First-principles data

When Fe3VSe4 [P-4, no. 81] is calculated with DFT (r2SCAN), the energy offset ΔE to the next same-spin valence band is 0.07 eV.
When NaYSe2 [R-3m] is calculated with hybrid DFT (HSE06), the computed minimum direct band gap is 3.73 eV.
We ran DFT (r2SCAN) on Y4InSn3 [Pmm2, no. 25] and found that its single-crystal elastic constant C44 is 33.9 GPa, its single-crystal elastic constant C55 is 20.5 GPa and its single-crystal elastic constant C66 is 73.7 GPa.
When VCrAl [I4mm, no. 107] is calculated with DFT (r2SCAN), the E_form is -0.2 eV/atom.
We ran hybrid DFT (HSE06) on ZnMnGe2O6 [P2_1/c, no. 14] and found that its computed Eg is 2.7 eV.
We ran DFT (r2SCAN) on PdCuSi [P4/nmm] and found that its avg. Bader charge (Pd) is -0.37 e, its avg. Bader charge (Cu) is 0.00 e and its avg. Bader charge (Si) is 0.37 e.
We ran r2SCAN+rVV10 on Tl2PdBr4 [P4/mmm, no. 123] and found that its bulk modulus is 18 GPa.
When Hf3Zr [Imm2] is calculated with DFT (r2SCAN), the bulk resistivity times mean free path along the axis where the product is largest is 15.5 ×10⁻¹⁶ Ω m².
We ran r2SCAN+rVV10 on tetragonal hafnium oxide (101) with a hexagonal Pm(0001) overlayer (remark: this method failed a lab check: work of separation) and found that its work per unit area to separate the interface into two free surfaces is 1.74 J/m2.
We ran r2SCAN+U on the (10-1) face of CrSb(PO4)2 [P2_1/m, no. 11] (O-terminated, with 2 O beneath, from the bulk band edges) and found that its surface ionization potential (IP) is 7.4 eV.
We ran r2SCAN with HSE06 band edges on F on O's site in Ba2LaSbO6 [R-3] and found that its PL band width W(300 K) for hole capture by the -1 state is 0.72 eV.
We ran r2SCAN+rVV10 on Al2O3-HfO2-SiO2 glass (molar ratio 36.1:49:15) (remark: a learned potential made the glass; this method failed its lab check; its conductivities tend to be low) and found that its Allen–Feldman κ at 100 K is 0.365 W/(m K), its Allen–Feldman κ at 150 K is 0.546 W/(m K), its Allen–Feldman κ at 200 K is 0.688 W/(m K), its Allen–Feldman κ at 250 K is 0.796 W/(m K), its Allen–Feldman κ at 400 K is 0.980 W/(m K) and its Allen–Feldman κ at 500 K is 1.04 W/(m K).
We ran DFT (PBEsol) on PbGd2NiO5 [Immm, no. 71] and found that its density of states N(E) averaged over approximately EF ± 0.2 eV is 0.225 states/eV per atom, its spin polarisation near the Fermi level is -47.43 % and its largest atomic spin magnetic moment is 6.767 μB.
We ran DFT (r2SCAN) on FeCo2Pt [I-4m2] and found that its DOS(EF) (with SOC) is 0.73 per eV per atom and its cohesive energy Ec including the spin-orbit interaction is 4.89 eV/atom.
We ran DFT (r2SCAN) on HfTiPdAu [P4mm, no. 99] and found that its interband contribution to ε2 at 3 eV is 16 and its interband contribution to ε2 at 5 eV is 7.4.
When the point defect N_O (site 2 of 3) in zinc tantalate [Imm2, no. 44] (1 in 24) is calculated with hybrid DFT (HSE06) (remark: doubtful), the computed maximum bandgap in the neighbourhood of the Fermi energy is 1.878 eV. When undoped ZnTa2O6 (Pbcn) is measured, the band gap is 4.36 eV.
When RbBiSiTe4 [P21/m] is calculated with r2SCAN+rVV10, the Rb 4p electron count per atom (filled states) is 6.0, the normalized first moment of the occupied Rb 4p projected density of states about the VBM is -11.44 eV, the Bi 6s electron count per atom (filled states) is 2.0, the normalized first moment of the occupied Bi 6s projected density of states about the VBM is -10.77 eV, the Bi 6p electron count per atom (filled states) is 2.5 and the Si 3p electron count per atom (filled states) is 2.5.
We ran hybrid DFT (HSE06) on Li2TeF6 [P-31m, no. 162] and found that its computed minimum direct band gap is 5.57 eV.
When Ag2CuGeSe4 [I-4] is calculated with DFT (r2SCAN), the bare Drude plasma energy is 2.38 eV, the minimum unscreened plasma energy over polarizations is 2.30 eV, the lowest plasmon energy is 15.49 eV, the absorptance averaged over the solar spectrum in the opaque limit is 71 %, the visible light transmittance of a 10 nm film is 64 % and the spectral width of the hyperbolic regime is 0.00 eV.
When Zr4RuGa [P4/mcc] is calculated with PET-OMat-S (machine-learned potential), the elastic constant C44 is 35.51 GPa, the Voigt-Reuss-Hill Poisson ratio ν_VRH is 0.390, the longitudinal acoustic velocity (polycrystalline average) is 4.269 km s⁻¹, the polycrystalline shear wave velocity is 1.812 km s⁻¹ and the elastic Debye temperature θD is 223.4 K.
When Fe15Si [Pm-3m, no. 221] is calculated with DFT (r2SCAN), the ε′(633 nm) is -2.1 and the dielectric loss factor ε″ at 633 nm wavelength is 19.
When Li2SO4·H2O [P21] (on the r2SCAN structure) is calculated with DD-r2SCANH, the computed minimum direct band gap is 10.74 eV.
We ran r2SCAN and r2SCAN+rVV10 on MgGaAlTe2Se2 [C2, no. 5] (remark: signs depend on the cell's orientation) and found that its electro-optical coefficient r41 is -0.30 pm/V and its electro-optical coefficient r63 is -0.24 pm/V.
When UTeO6 [P2_1/c, no. 14] is calculated with DFT (r2SCAN), the bulk modulus is 44 GPa.
We ran DFT (r2SCAN) on Pd7Cu4In [P-1, no. 2] and found that its plasma frequency is 4.75 eV, its Fermi velocity vF (rms) is 5.81 ×10⁵ m/s, its ρλ is 13.7 ×10⁻¹⁶ Ω m², its minimum plasma frequency is 3.99 eV, its maximum plasma frequency is 5.46 eV and its resistivity × MFP along the best axis is 11.0 ×10⁻¹⁶ Ω m².
We ran DFT (r2SCAN) on La2Pd3ZnP4 [P-4m2] and found that its bulk resistivity times mean free path along the axis where the product is largest is 34.9 ×10⁻¹⁶ Ω m².
We ran r2SCAN+rVV10 on Sr2Pr3As4Br [P6_3/mmc, no. 194] (temperature: 300) (remark: without scattering by electrons) and found that its lattice thermal conductivity along the most conductive direction at 300 K (BTE, r2SCAN) is 4.41 W/(m K), its lattice contribution to the thermal conductivity at 300 K (directional average, single isotope per element, r2SCAN + BTE) is 3.41 W/(m K), its lattice thermal conductivity along the a axis at 300 K from the Boltzmann transport equation with r2SCAN is 4.41 W/(m K), its component of the lattice thermal conductivity tensor along b at 300 K (DFT-r2SCAN, BTE) is 4.41 W/(m K) and its r2SCAN BTE lattice thermal conductivity along c at 300 K is 1.33 W/(m K).
When BeVF5 [C2/c, no. 15] is calculated with hybrid DFT (HSE06), the magnitude of the largest V magnetic moment within atomic spheres is 1.55 μB.
When fcc nickel(111) with a cubic titanium nitride (100) overlayer is calculated with r2SCAN+rVV10, the work per unit area to separate the interface into two free surfaces is 2.49 J/m2, the shortest nearest-neighbour distance across the interface is 2.05 angstrom and the work function difference (TiN minus Ni) is -2.15 eV.
When RbTlWS4 [P2_1/m, no. 11] is calculated with hybrid DFT (HSE06), the computed minimum direct band gap is 2.97 eV, the bandgap calculated with spin–orbit coupling (SOC) is 2.75 eV and the computed smallest direct gap including spin–orbit coupling (SOC) is 2.93 eV.
We ran HSE03 on CrB3 [R-3m] (on the lattice of WB3) and found that its computed Eg is 0.0 eV.
When barium pyrovanadate [C2/m, no. 12] is calculated with DFT (r2SCAN), the E_form is -3.0 eV/atom.